- Ge3Sn3Si2 (space group Cm): HSE06 hybrid DFT cell volume 418.7 Å³, number of formula units Z 2
- ScSr<sub>4</sub>O<sub>5</sub> (space group #164): r2SCAN meta-GGA unit cell volume 354.4 Å³, number of atoms in the cell 20
- Co5Al3 (space group Cmmm): EAM (force field) volume of the unit cell (16 atoms) 170.5 Å³, volume per atom 10.66 Å³
- MgVF4 (space group I41md): r2SCAN+U conventional cell volume 280.6 Å³, number of formula units Z 4, volume per atom 11.69 Å³
- AlGa<sub>2</sub>P<sub>2</sub>As (space group #8): SevenNet-l3i5+D3(BJ) (machine-learned potential) volume of the unit cell 501.6 Å³, number of atoms in the cell 24
- NbFeO<sub>4</sub> (space group #216): DFT (PBE) conventional cell volume 628.8 Å³, number of formula units Z 4
- Sn<sub>2</sub>YCa (space group #123): r2SCAN+SOC cell volume V 108.9 Å³, number of formula units Z 1
- BiLaRa<sub>2</sub>O<sub>6</sub> (space group #12): r2SCAN meta-GGA volume of the conventional unit cell 352.0 Å³, number of formula units Z 2, volume per atom 17.60 Å³
- LuCu4In (space group P63mc): r2SCAN meta-GGA unit-cell volume (Z = 2) 179.8 Å³
- NiAs-type VS: HSEsol unit cell volume 49.95 Å³, number of formula units Z 2
- AlZrC (space group #129): DFT (PBEsol) volume of the unit cell (Z = 2) 83.42 Å³
- WBa<sub>2</sub>O<sub>5</sub> (space group #62): r2SCAN meta-GGA conventional cell volume (32 atoms) 491.8 Å³